formula & space group & functional & remark & result \\
\hline
AgCuAl2Se4 & I-42m & DFT (r2SCAN) & - & unit cell volume 367.5 Å³; number of formula units Z 2 \\
Ga2AlAsSb2 & Imm2, No. 44 & r2SCAN+rVV10+SOC & - & conventional cell volume (12 atoms) 318.5 Å³ \\
Zr2FeAu3 & R-3m & optB86b-vdW & doubtful & volume of the conventional unit cell (hexagonal axes, Z = 3) 317.3 Å³; volume per atom 17.63 Å³ \\
HfTa3C2N2 & P3m1, No. 156 & DFT (PBE) & - & cell volume 93.66 Å³; number of formula units Z 1 \\
BiAsO3 & P2_1/c, No. 14 & hybrid DFT (HSE06) & - & unit-cell volume 326.0 Å³; number of formula units Z 4 \\
Li3ZnNCl2 & R3m, No. 160 & r2SCAN+D4 & - & unit cell volume (hexagonal axes) 304.1 Å³; number of formula units Z 3; volume per atom 14.48 Å³ \\
Sr2H2ClBr & P4mm, No. 99 & SevenNet-l3i5 (machine-learned potential) & - & unit-cell volume 127.9 Å³; number of atoms in the cell 6 \\
CdZn5O6 & P3m1, No. 156 & PET-OMAD-S (machine-learned potential) & - & cell volume 149.4 Å³; number of atoms in the cell 12; volume per atom 12.45 Å³ \\
delafossite palladium cobalt oxide & - & revPBE & - & conventional cell volume (hexagonal axes, 12 atoms) 129.1 Å³ \\
Ti5S2 & C2/c, No. 15 & DFT (r2SCAN) & - & conventional cell volume (28 atoms) 427.3 Å³ \\
RbKS5 & Cm, No. 8 & DFT (r2SCAN) & - & unit cell volume (14 atoms) 436.0 Å³; volume per atom 31.14 Å³ \\
InGa7Sb8 & F-43m, No. 216 & DFT (r2SCAN) & - & unit-cell volume 1895 Å³; number of atoms in the cell 64 \\
CsCl-type strontium monoselenide & Pm-3m, No. 221 & DFT (PBEsol) & - & unit cell volume 52.90 Å³; number of formula units Z 1 \\
Rb3VF5 & P6_3/mcm, No. 193 & r2SCAN+U & - & unit cell volume 321.5 Å³; number of atoms in the cell 18; volume per atom 17.86 Å³ \\
WAlO4 & Cmmm, No. 65 & BEEF-vdW & - & volume of the unit cell (12 atoms) 122.8 Å³; volume per atom 10.24 Å³ \\
Sc8C2N2Se3S & C2/m, No. 12 & BEEF-vdW & - & unit cell volume 505.1 Å³; number of formula units Z 2 \\
Zr2PtCo3Ge4 & P-4m2, No. 115 & HISS & - & unit-cell volume (Z = 1) 146.2 Å³ \\
CoRh4Ir5 & P4/mmm, No. 123 & DFT (r2SCAN) & - & unit cell volume (Z = 1) 136.9 Å³; volume per atom 13.69 Å³ \\
SnZnO2 & P4mm & PBE+D3(BJ) & - & unit-cell volume 67.08 Å³; number of formula units Z 1 \\
Sc3Co2Si3 & Cmcm, No. 63 & DFT (r2SCAN) & - & conventional cell volume (32 atoms) 497.9 Å³ \\
Pb5SSe2Te2 & R3m, No. 160 & DFT (LDA) & - & unit cell volume (hexagonal axes) 852.3 Å³; number of formula units Z 3 \\
cobalt(II) pyrovanadate & Fdd2, No. 43 & r2SCAN+U & - & unit cell volume (88 atoms) 1116 Å³ \\
BaGa & Imma, No. 74 & DFT (r2SCAN) & - & cell volume V (Z = 4) 251.7 Å³ \\
Ga5In3N8 & P3m1, No. 156 & MACE-MPA-0 (machine-learned potential) & - & cell volume V (16 atoms) 212.3 Å³; volume per atom 13.27 Å³ \\
LaIn6 & P4/nbm, No. 125 & DFT (PBEsol) & - & volume of the unit cell (Z = 2) 369.9 Å³; volume per atom 26.42 Å³ \\
BiInTe & P-3m1, No. 164 & hybrid DFT (HSE06) & - & conventional cell volume (6 atoms) 227.0 Å³; volume per atom 37.83 Å³ \\
rock salt magnesium monosulfide & Fm-3m, No. 225 & DFT (r2SCAN) & - & cell volume V (Z = 4) 140.1 Å³ \\
GeSiTe3 & P-31m, No. 162 & r2SCAN+rVV10 & - & volume of the conventional unit cell 291.2 Å³; number of atoms in the cell 10; volume per atom 29.12 Å³ \\
Co2FeBO6 & Pnma, No. 62 & r2SCAN+U & - & cell volume 365.2 Å³; number of formula units Z 4 \\
Cs2RbTlPd2S4 & Cm, No. 8 & PET-OMAD-S+D3(BJ) (machine-learned potential) & - & conventional cell volume 500.7 Å³; number of formula units Z 2 \\
Ga3P2Sb & P3m1 & DFT (PBEsol) & - & cell volume V (Z = 1) 136.5 Å³; volume per atom 22.75 Å³ \\
Rb2PbMgBr6 & P2_1/c, No. 14 & r2SCAN+rVV10 & - & volume of the conventional unit cell (20 atoms) 664.8 Å³ \\